DFT results

At the r²SCAN+rVV10 level, Tl2CuI2F2 (#2) shows an electron mass within layers of 2.2 m_e, an electron density of states mass of 3.9 m_e, an effective density of conduction states at 300 K of 1.9e+20 per cm³, a distance to the next conduction band of its spin of 2.33 eV, a hole mass of 0.93 m_e and a hole mass within layers of 0.65 m_e.
At the r²SCAN+rVV10 level, C14H11O4Rb (#15) shows an electron mass within layers of 2.8 m_e, an electron density of states mass of 3.8 m_e, an effective density of conduction states at 300 K of 1.8e+20 per cm³, a distance to the next conduction band of 0.00 eV, a hole mass of 2.8 m_e and a hole mass within layers of 1.9 m_e.